r²SCAN predicts that the Mg-Ta-Pt compound Mg2TaPt9 (P4/mmm) has a bulk modulus B0 of 226 GPa.
MACE-MPA-0 (machine-learned potential) predicts that the Lu-Rh-In compound LuRhIn5 (P4/mmm) has a bulk modulus B0 of 71 GPa.
r2SCAN+rVV10 gives Dy2(CN2)NBr (Cmmm) a bulk modulus B0 of 98 GPa.
r²SCAN predicts that the yttrium niobium oxide Y3NbO7 (C2221) has a bulk modulus B0 of 146 GPa.